Simulation summary

crystal  symmetry  case  functional  remark  result  measured
LaRhTe  P63/mmc  -  r2SCAN  -  imaginary part of the interband dielectric function at 3 eV 12; imaginary part of the interband dielectric function at 5 eV 8.5  -
InGa3AlAs2Sb3  Cm  -  PBEsol  -  ΔEf -0.16 eV/atom  -
NiSi2O5  P1  -  r2SCAN+U  the magnetic order is undecided  magnetic moment 0.08 Bohr magnetons per atom  -
GaN  -  V_{Ga}  HSE06  -  zero-phonon line energy E_ZPL for capture of an electron by the defect with charge 0 1.65 eV; lattice relaxation energy for electron capture by the 0 charge state 0.49 eV; avg. phonon energy (e⁻ capture at q = 0) 47 meV; lower limit of the Huang-Rhys parameter for electron capture at q = 0 10.5; emission maximum assuming radiative electron capture by a center of charge 0 1.16 eV  -
BaCrP2O7  P-1  (001) surface, ending in BaO over PO2, from the bulk band edges  r2SCAN+U  -  surface ionisation energy 4.14 eV  -
YSc3In3N7  Cm  Hg_{In} (site 2 of 3), on 1 of 9 sublattice sites  r2SCAN+D3(BJ)  -  energy of substitution 3.46 eV  -
HgZn2S3  Fdd2  -  r2SCAN  -  electron polaron coupling constant α 0.617; conduction-band polaron binding energy 19 meV; electron polaron mass 0.17 mₑ; valence-band Fröhlich constant 1.34; binding energy E_pol of a hole polaron 41 meV; average LO phonon energy 30 meV  -
Y4SbTe3  Pm-3m  -  r2SCAN+rVV10  -  optical absorption per unit volume of a small spherical particle in water between 400 and 700 nm 16 μm²/μm³; optical absorption per unit volume of a small spherical particle in water between 700 and 1350 nm 24 μm²/μm³  -
In2AsP  I-42d  electrons  HSE06 + spin-orbit coupling  -  Seebeck coefficient at 300 K and a carrier concentration of 1e+18 cm⁻³ -148 μV/K; Seebeck coefficient at 300 K and a carrier concentration of 1e+19 cm⁻³ -45 μV/K  -
Sr2ZnAsP  Cmc21  -  r2SCAN and r2SCAN+rVV10  -  highest polar LO phonon frequency 295 cm⁻¹  -
Sc2MgCu  P4/mmm  -  r2SCAN  -  atomic volume 20.4 A^3/atom  -
Zn3Al13  Amm2  -  r2SCAN  -  second-order elastic constant C44 48.4 GPa; second-order elastic constant C55 39.9 GPa; second-order elastic constant C66 40.1 GPa  -
Fe6Pt5Ni  Immm  +2% (100) biaxial strain  r2SCAN  -  density of states within about 0.4 eV of the Fermi energy 0.623 states/eV per atom; spin polarization around the Fermi energy -52.28 %; largest atomic spin magnetic moment 3.257 μ_B; E_strain 6.821 meV/atom; average in-plane normal stress (+ tensile, − compressive) 3.902 GPa  -
Cu2HgSiSeTe3  Cm  -  LDA  -  atomic volume 25.6 A^3/atom  -
Ag3IrO4  P4122  193Ir Mössbauer spectrum  r2SCAN  -  isomer shift at Ir nuclei with respect to a metallic Ir absorber -0.27 mm/s  -
La2RhAu  Amm2  -  r2SCAN  -  ΔEf -0.84 eV/atom  -
WPBi  I4/mmm  -  r2SCAN+rVV10  -  calculated electronic band gap 0.00 eV  -
Sr2AlNbO6  Fm-3m  +1.6% uniaxial strain along [110], other dimensions held  r2SCAN  -  static relative permittivity 28.3  unstrained Sr2AlNbO6 (Fm-3m): static permittivity = 19 (ceramic, at 8.3 GHz, sintered in oxygen)
SbN2F5  Immm  -  r2SCAN+rVV10  -  second-order elastic constant C44 1.7 GPa; second-order elastic constant C55 8.6 GPa; second-order elastic constant C66 6.6 GPa  -
InO  I4/mmm  p-type carriers  HSE06 + spin-orbit coupling  -  Seebeck coefficient at 900 K and a carrier concentration of 1e+18 cm⁻³ 662 μV/K; Seebeck coefficient at 900 K and a carrier concentration of 1e+19 cm⁻³ 464 μV/K; Seebeck coefficient at 900 K and a carrier concentration of 1e+20 cm⁻³ 268 μV/K; Seebeck coefficient at 900 K and a carrier concentration of 1e+21 cm⁻³ 97 μV/K  -
TiGa3 on SiGe(001)  -  -  r2SCAN with HSE06 band edges  this method failed its lab check  electron Schottky barrier 0.50 eV; hole Schottky barrier 0.53 eV  -
MgHgS2  Cm  -  r2SCAN  -  [101]-direction electron mass 0.11 mₑ; [10−1]-direction electron mass 0.33 mₑ; electron mass parallel to the b-axis 0.45 mₑ  -
BiVSbO6 (110) surface  C2/c  VSb-terminated, with 4 O beneath, from the bulk band edges  r2SCAN+U  -  surface ionisation energy 5.36 eV  -
CoNiPt2  P4/mmm  -  r2SCAN  -  max. atomic moment 2.22 μ_B; saturation magnetization 0.83 T; abs((N_↑ − N_↓)/(N_↑ + N_↓)) at EF 59 %; energy of the lowest non-ferromagnetic order relative to the ferromagnetic state 45 meV per magnetic atom  -
InGeF3  Cm  -  r2SCAN+rVV10  -  distance to the convex hull 231 meV/atom; E_coh per atom 3.91 eV/atom; theoretical density 4.15 g/cm³  -
BeZnGe2As4  I-42m  -  r2SCAN  -  K/μ 1.45; speed of sound (longitudinal) 5.26 km s⁻¹; shear-wave speed cs 3.15 km s⁻¹; average speed of sound 3.49 km s⁻¹; Debye temperature 376 K; minimum lattice thermal conductivity 0.84 W/m-K  -
SbTeCl  P63mc  -  HSE06  -  calculated min. direct gap 1.47 eV; calculated band-gap energy (incl. SOC) 1.17 eV; calculated spin-orbit-corrected direct band-gap energy 1.22 eV  -
VWS3Se  P3m1  -  HSE06+D3(BJ)  -  magnetic moment 0.17 Bohr magnetons per atom  -
a-Se37Ge30Te18Sb15  -  -  r2SCAN+rVV10  a learned potential made the glass  mass per unit volume 5.09 g/cm³  -
Ba4B2ON4  Cmce  V_{O}  r2SCAN with HSE06 band edges  further charges may be stable  zero-phonon line energy E_ZPL for capture of an electron by the defect with charge +2 2.16 eV; lattice relaxation energy for electron capture by the +2 charge state 0.62 eV; avg. phonon energy (e⁻ capture at q = +2) 42 meV; lower limit of the Huang-Rhys parameter for electron capture at q = +2 14.6; classical energy barrier to non-radiative electron capture by the defect in charge state +2 0.96 eV; emission maximum assuming radiative electron capture by a center of charge +2 1.54 eV  -
AgIn0.5Al0.5O2  R-3m  random alloy  r2SCAN  -  alloy mixing energy E_mix 44.2 meV/atom; regular-solution interaction parameter 0.707 eV per shared site; theoretical density 6.85 g/cm³; unit-cell volume increase over the Vegard value -0.1 %  -
BaSrPb2I8  P2/m  -  r2SCAN+rVV10  -  minimum Pb–I interatomic distance 3.22 Å; minimum Sr–I interatomic distance 3.25 Å; minimum Ba–I interatomic distance 3.40 Å  -